Calculated properties

Mg4ZrZn5 (P4/mmm) / r²SCAN / density of electronic states at ε_F: 0.31 per eV per atom
Ba4In2Te2Se5 (P4/mbm) / r2SCAN+rVV10 and r2SCAN / Fröhlich α (holes): 2.44 / hole polaron stabilization energy: 48 meV / average ħω_LO: 19 meV
Tl3InSn3S8 (R-3m) / r2SCAN+rVV10 / 6s-projected electron count per Tl site in the occupied bands: 1.8 / mean energy of the filled thallium 6s states measured from the Fermi level: -5.42 eV / 6p-projected electron count per Tl site in the occupied bands: 1.0 / 5s-projected electron count per In site in the occupied bands: 0.9 / mean energy of the filled indium 5s states measured from the Fermi level: -7.27 eV / 5p-projected electron count per In site in the occupied bands: 1.6
YMg2Ga3 (P-3m1) / r²SCAN / formation energy: -0.34 eV atom⁻¹
CaAg2SiSe2S2 (C2) / LDA / formation energy: -0.79 eV atom⁻¹
SrLa2Rh4As4 (Pmmm) / r²SCAN / elastic stiffness C44: 34.8 GPa / elastic stiffness C55: 49.1 GPa / elastic stiffness C66: 55.4 GPa
ordered Ba0.5Sr0.5WO4 (I-4) / HSE / mass density: 6.265 g cm⁻³ / mean distance to the closest neighbouring atom: 1.927 Å / a: 5.558 Å / c-axis length: 12.36 Å / Ba–neighbour distance averaged over the 8 closest atoms: 2.736 Å / Sr–neighbour distance averaged over the 8 closest atoms: 2.667 Å
Cs2UCl2F4 (C2/m) / HSE / maximum magnitude of the atomic-sphere moment μ(U): 1.63 μB
ordered Mg0.25Zn0.75Te (I-42m) / r2SCANh (remark: without LO-TO splitting) / top zone-centre optical mode: 262 cm^-1
Sr2RhTaO6 (P21/c) / r²SCAN / magnetization M: 0.00 μB/atom
ScCrPoO6 (P-31c) / r²SCAN / E_above_hull: 150 meV/atom / cohesive energy per atom: 5.01 eV atom⁻¹ / mass density: 6.31 g cm⁻³ / SOC-corrected formation energy: -1.962 eV atom⁻¹
Zn3O(SO4)2 (Cmcm), positive charge carriers (holes) / HSE06 with spin–orbit coupling / thermopower S with 1e+18 carriers/cm³ at 900 K: 746 μV/K / thermopower S with 1e+19 carriers/cm³ at 900 K: 547 μV/K / thermopower S with 1e+20 carriers/cm³ at 900 K: 350 μV/K / thermopower S with 1e+21 carriers/cm³ at 900 K: 161 μV/K
In3SnO6 (R-3) / r²SCAN / In 5s PDOS at E_F (states/eV/In atom): 0.082 / In 5p PDOS at E_F (states/eV/In atom): 0.043 / Sn 5s PDOS at E_F (states/eV/Sn atom): 0.051 / Sn 5p PDOS at E_F (states/eV/Sn atom): 0.026 / O 2p PDOS at E_F (states/eV/O atom): 0.045
FrCr3S5 (C2/m) / r²SCAN / atomic volume: 20.6 A^3/atom
KSb4F13 (I-4) / r²SCAN / ordinary refractive index: 1.605 / index of refraction for c-polarized light: 1.611
WV4 (I4/m) / GGA-PBEsol / density of states N(E) averaged over approximately E_F ± 0.2 eV: 1.370 states/eV per atom
non-crystalline Ge0.2Te0.58Se0.22 / r2SCAN+rVV10 (remark: a learned potential made the glass; this method failed its lab check; its conductivities tend to be low) / Allen–Feldman thermal conductivity κ_AF at T = 100 K: 0.116 W/m·K / Allen–Feldman thermal conductivity κ_AF at T = 150 K: 0.120 W/m·K / Allen–Feldman thermal conductivity κ_AF at T = 200 K: 0.122 W/m·K / Allen–Feldman thermal conductivity κ_AF at T = 250 K: 0.123 W/m·K / Allen–Feldman thermal conductivity κ_AF at T = 400 K: 0.123 W/m·K / Allen–Feldman thermal conductivity κ_AF at T = 500 K: 0.124 W/m·K
Cd7Se3Te4 (R3m), on the lattice of Hg7Se3Te4 / r²SCAN / theoretical direct gap E_g,dir: 0.597 eV
Zr2Ni9Al (P4/mmm) / r²SCAN / density of electronic states at ε_F: 0.38 per eV per atom
B2NP (Pmn21) / PET-OMAD-S (machine-learned potential) / Debye temperature (elastic): 1197 K
TiV4 (P42/mnm) / r²SCAN / magnetization M: 0.00 μB/atom
Ba8Pt4Sc3O18 (Pm-3m) / r²SCAN (remark: metallic, and in good metals electrons carry most of the heat) / Pugh's ratio B/G: 2.06 / longitudinal wave speed c_L: 5.18 km/s / shear-wave speed c_s: 2.81 km/s / v_m: 3.13 km/s / θ_Debye: 366 K / theoretical minimum κ_L: 0.92 W/m·K
TiNb2TaC3 (R3m) / GGA-PBEsol / atomic volume: 12.0 A^3/atom
Bi2S2Se (R-3m) / LDA (VWN) / theoretical direct gap E_g,dir: 0.649 eV